First-principles data

crystal	space group	functional	result
SbO2	I41/amd, #141	PBEsol	unit cell volume (12 atoms) 186.3 Å³
Ga2Al3NP4	R3m, #160	HSE06	cell volume (hexagonal axes) 547.8 Å³; number of atoms in the cell 30
KBa2V2O7	I4mm, #107	PBE+U	unit cell volume (Z = 2) 338.6 Å³
RbPdHCl6	P-1, #2	r²SCAN+rVV10	unit cell volume 225.7 Å³; number of atoms in the cell 9
Sr3Si5	P-62m	r²SCAN	unit cell volume 203.6 Å³; number of atoms in the cell 8
CuAg2O	C2/m, #12	r²SCAN	cell volume 219.5 Å³; number of formula units Z 4
V2Rh	Fd-3m	PET-OMat-S (machine-learned potential)	unit cell volume 324.0 Å³; number of formula units Z 8
GePdSi	P4/nmm, #129	MACE-MPA-0 (machine-learned potential)	cell volume (Z = 2) 100.4 Å³
NaLi2PS4	I-42m, #121	r²SCAN	cell volume V (Z = 2) 319.7 Å³; volume per atom 19.98 Å³
Hf2ZrAl	P4/mmm, #123	r²SCAN	unit-cell volume 81.75 Å³; number of atoms in the cell 4
KRhAs2O7	P-1, #2	r²SCAN	unit-cell volume 308.4 Å³; number of formula units Z 2
GaSi3	Pmma	r²SCAN	volume of the unit cell 312.8 Å³; number of formula units Z 4; volume per atom 19.55 Å³